Calculated properties

Compound  Space group  Functional  Cell volume (Z = 1) [Å³]
Hf2RhNi  P4/mmm, no. 123  PET-OMat-S (machine-learned potential)  66.91